When 2H β-gallium selenide is calculated with r2SCAN+rVV10, the mean net atomic charge of Ga from Bader analysis is 0.73 e and the mean net atomic charge of Se from Bader analysis is -0.73 e.

We ran r2SCAN on MgPdF6 (space group R-3) and found that its mean net atomic charge of Mg from Bader analysis is 1.81 e, its mean net atomic charge of Pd from Bader analysis is 1.96 e and its mean net atomic charge of F from Bader analysis is -0.63 e.